We ran AFQMC on cohesion (against r2SCAN) on gamma-B and found that its ΔE_coh (AFQMC − DFT) is -0.21 eV atom⁻¹.